crystal & symmetry & case & theory & ħω_p (Drude) [eV] \\
\hline
Ge1 Nb1 Sb1 & P4/nmm & wavelength: 633, thickness: 10 & r2SCAN, from the optical spectrum & 2.23 \\
Ga1 Li1 Zn1 & P63/mmc & - & r2SCAN, from the optical spectrum & 7.05 \\
Pt3Ge & I4/mcm & - & r2SCAN, from the optical spectrum & 1.88 \\
K4HCl2 & R-3m & - & r2SCAN+rVV10, from the optical spectrum & 1.87 \\
CaCu3Zn2 & Cmmm & - & r2SCAN, from the optical spectrum & 7.15 \\
Hg1 In1 Mg1 & I4mm & wavelength: 260, thickness: 10 & r2SCAN, from the optical spectrum & 7.50 \\
V2Ni & I4/mcm & - & r2SCAN, from the optical spectrum & 3.26 \\
Li5 Mg11 P4 Sr4 & P4/nmm & - & r2SCAN, from the optical spectrum & 4.04 \\